{"compound": "AgMg2InTe4 (silver magnesium indium telluride)", "space_group": "I-42m", "system": "gap: HSE06, wavelength: 589, thickness: 500", "method": "r²SCAN+rVV10 with independent particles and HSE06's gap, where absorption reaches 1 per μm", "photon energy at which the absorption coefficient reaches 1 μm⁻¹ [eV]": 2.08}